When hexagonal BaHfTe₃ in P6₃mc is calculated with HSEsol, the volume of the unit cell (10 atoms) is 341.2 Å³.

We ran r2SCAN+rVV10 on monoclinic TaMoS₃Te in P2/m and found that its volume of the unit cell (Z = 2) is 244.5 Å³ and its volume per atom is 20.38 Å³.

We ran r2SCAN on triclinic LiCd₂GaSe₃S in P1 and found that its volume of the unit cell (Z = 2) is 403.6 Å³.

When orthorhombic CaTiRhAgBi₃ in Pmm2 is calculated with r2SCAN, the volume of the unit cell is 349.9 Å³ and the number of formula units Z is 2.